First-principles data

* Al1 Po1 in P63/mmc: r2SCAN+rVV10 me* (DOS) 1.8 mₑ, effective density of states for electrons at room temperature 6.1e+19 cm⁻³, spacing of the two lowest CBs 0.14 eV, hole effective mass mp* 0.28 mₑ, mh* (DOS) 0.48 mₑ, effective density of states for holes at room temperature 8.4e+18 cm⁻³
* Ga1 Pd2 Sc1 in P63/mmc: r2SCAN real part of the dielectric function at 633 nm -1.0, Im(ε) at 633 nm 7.8
* Li2BeF4 in R-3, at 300 K: r2SCAN lattice thermal conductivity along the a axis within a single 100 nm grain 2.5 W/(m·K), intragranular κ_lat along the b axis (grain size 100 nm) 2.5 W/(m·K), κL along c in a single 100 nm grain 3.4 W/(m·K)
* Bi1 Cl1 O2 Sr1 in Cmcm, conduction-band electrons: r2SCAN + SOC absolute Seebeck coefficient S(T = 300 K) at doping level N = 1e+18 cm⁻³ -620 μV/K, absolute Seebeck coefficient S(T = 300 K) at doping level N = 1e+19 cm⁻³ -423 μV/K, absolute Seebeck coefficient S(T = 300 K) at doping level N = 1e+20 cm⁻³ -236 μV/K, absolute Seebeck coefficient S(T = 300 K) at doping level N = 1e+21 cm⁻³ -73 μV/K